DFT results

| Formula | Space group | Case | Method | Remark | Result | experiment |
|---|---|---|---|---|---|---|
| Ca$_{4}$PNSe | Cmcm | (110) face, terminated by half a layer of Ca over Ca, from the bulk band edges | r²SCAN | - | surface EA 0.95 eV | - |
| Ba4In2Te2S5 | P4/mbm | (100) surface, ending in Te over BaS2, from the bulk band edges | r2SCAN+rVV10 | - | surface EA 2.70 eV | - |
| MnPt3O8 | R-3m | sheet, 1 layer | HSE | not the ground state | surface EA 5.54 eV | - |
| α-Zr2O(PO4)2 | C2/m | (001) surface, ending in ZrO3 over OP, from the bulk band edges | r²SCAN | - | surface EA 1.84 eV | - |
| AgAlP$_{2}$S$_{6}$ | C2 | (001) face, terminated by 3 S over P, from the bulk band edges | r2SCAN+rVV10 | - | surface EA 3.79 eV | - |
| HgSbTeI | Cm | (010) face, slab thickness = 10.6 Å | revTPSS | - | surface EA 3.99 eV | - |
| MgFeCrO$_{4}$ | Imma | (101) face, terminated by half a layer of Fe over Mg, from the bulk band edges | HSE | - | surface EA 2.00 eV | - |
| Pb$_{2}$SSe | - | two-dimensional (2D) nanosheet, biaxially strained in plane by +1.6% | GGA-PBEsol | doubtful | EA 3.19 eV | - |
| Ag$_{3}$Ga$_{2}$AlSe$_{6}$ | I-4 | (103) face, terminated by 3 Ag over 3 Se, 3 Ag, 3 Se and 3 Ga, from the bulk band edges | r²SCAN | - | surface EA 4.41 eV | - |
| antimonselite (antimony triselenide) | - | (100) face, terminated by Se over Sb, from the bulk band edges | r2SCAN+rVV10 | - | surface EA 4.44 eV | Sb2Se3 (Pnma): surface electron affinity 4.15 eV |
| SnGeSe$_{2}$ | Pmc2$_{1}$ | (110) face, terminated by Se over Se and SnGe, from the bulk band edges | r2SCAN+rVV10 | - | surface EA 4.29 eV | - |
| La$_{2}$MoO$_{6}$ | I4$_{1}$/acd | (112) face, terminated by O over 2 La, from the bulk band edges | HSE | - | surface EA 2.14 eV | - |